DFT results

formula & space group & theory & remark & magnetic moment [μB per formula unit] \\
\hline
LaNb2Si2C & P4/mmm, tetragonal & r2SCAN+rVV10 & - & 0.00 \\
Sc35GeN32 & P3m1 & r2SCAN meta-GGA & the magnetic order is undecided & 0.39 \\